Simulation summary

At the WC level, monoclinic Pt3Fe [C2/m] (remark: not the ground state) shows a magnetic moment per formula unit of 3.71 μB.
According to DFT (r2SCAN), hexagonal HfWSi [P-62m] has a net moment of 0.00 μB per formula unit.
At the r2SCANh level, Li4AuCl5 [C2/m] shows a magnetic moment of 0.00 μB per formula unit.
At the DFT (r2SCAN) level, orthorhombic NbCoMo4 [Cmmm] (remark: another spin order may be lower) shows a net moment of 2.35 μB/formula unit.
According to r2SCAN+D3(BJ), monoclinic VCdI4 [C2/m] (remark: other calculations of this phase find no net moment) has a total magnetic moment per formula unit of 3.0 μB.
At the r2SCAN+rVV10 level, orthorhombic FeNb4Te4 [Pbam] shows a net moment of 2.01 μB per formula unit.
At the DFT (r2SCAN) level, C49 titanium disilicide shows a total spin moment per formula unit of 0.00 μB.
At the hybrid DFT (HSE06) level, triclinic InFeF6 [P-1] shows a net magnetic moment per formula unit of 0.00 μB.
According to DFT (r2SCAN), orthorhombic GeSi8C9 [Imm2] has a magnetic moment of 0.00 μB per formula unit.
At the DFT (r2SCAN) level, hexagonal BaAlSn [P63/mmc] shows a total magnetic moment of 0.00 μB/formula unit.
According to DFT (r2SCAN), monoclinic Sr2ScIrO6 [C2/m] has a net magnetic moment of 2.0 μB per formula unit.
According to r2SCAN+rVV10, CsPb2F5 [I4/mmm] has a net magnetic moment per formula unit of 0.00 μB.
At the DFT (PBE) level, tetragonal Cu5BrCl4 [I-4] shows a total magnetic moment of 0.00 μB/formula unit.
At the r2SCAN+U level, monoclinic Cs4Pb3PuBr12 [C2/m] shows a net magnetic moment of 5.99 μB per formula unit.
At the DFT (r2SCAN) level, orthorhombic BaAl2Si2 [Cmcm] shows a net magnetic moment of 0.00 μB/formula unit.
According to DFT (r2SCAN), orthorhombic TlPaWO6 [Ima2] has a net moment of 0.00 μB per formula unit.